Calculated properties

[r2SCAN] ZrNiPd2 in P4/mmm: interband ε2 (0.5 eV) = 5.2, interband ε2 (0.75 eV) = 10, interband ε2 (1 eV) = 15, interband ε2 (1.25 eV) = 17, interband ε2 (1.5 eV) = 24, interband ε2 (2 eV) = 54